Computed values

## orthorhombic lithium actinium oxide LiAcO2 (Cmcm)
r2SCAN meta-GGA results
effective mass of electrons: 0.57 m_0

## CuAs2O4 (P42/mbc), -1.5% biaxial strain in the (110) plane
rev-vdW-DF2 results
remark: doubtful
effective mass of electrons: 2.31 m_0

## yttrium iodide YI3, 2D form
HSE06 hybrid DFT results
effective mass of electrons: 0.55 m_0

## tetragonal potassium gold bromide K2AuBr5 (I4mm)
LAK results
remark: doubtful
effective mass of electrons: 0.63 m_0

## SrAg6F8 (R-3)
DFT (PBEsol) results
remark: doubtful: it relaxed to a cell whose proportions differ from the given one's by over 8%
effective mass of electrons: 0.68 m_0

## BaZnCr2O8 (R-3)
r2SCAN meta-GGA results
effective mass of electrons: 6.10 m_0

## monoclinic C7H4BrNO (P2_1)
HSE06+D3 results
remark: doubtful
effective mass of electrons: 5.21 m_0

## triclinic C8H14CdO12 (P-1)
r2SCAN+rVV10 results
effective mass of electrons: 6.80 m_0

## HfS2Cl2 (P-1)
DFT-LDA results
effective mass of electrons: 2.47 m_0

## K2BaNpS4 (P2/m)
r2SCAN+rVV10 results
effective mass of electrons: 9.50 m_0

## rhombohedral beryllium cadmium mercury telluride Be2Cd2HgTe5 (R3m)
r2SCAN meta-GGA results
effective mass of electrons: 0.11 m_0

## C4H5LiO6 (P21)
r2SCAN+rVV10 results
effective mass of electrons: 5.30 m_0